Simulation summary

Crystal, Space group, Method, Remark, Total spin moment per formula unit [μB]
Ba2La2NiAs4, P21/c, r2SCAN, the magnetic order is undecided, 0.28
lanthanum manganese silicide (LaMn₂Si₂), No. 139, WC, other calculations of this phase find no net moment, 3.53
Gd2TaNbO8, P2, TASK, another spin order may be lower, 14.00
barium scandium oxide (Ba₂Sc₂O₅), No. 55, r2SCAN, -, 0.00
FeNbCl6, P1, r2SCAN+U, the magnetic order is undecided, 3.00
Cr₂OSBr₂, No. 25, SCAN, another spin order may be lower, 6.0
intermetallic Pt₂Cd₂In, No. 127, r2SCAN, -, 0.00
BaZr3O4N2, Cm, r2SCAN, -, 0.00
KY2CuTeSe3, Cmcm, r2SCAN+rVV10, -, 0.00
intermetallic Cr₃Pt₁₂Al, No. 123, r2SCAN, the magnetic order is undecided, 8.85
Co3Pd2Ni3, Pmmm, r2SCAN, another spin order may be lower, 8.81
rubidium lutetium oxide (RbLuO₂), No. 166, HSE06, -, 0.00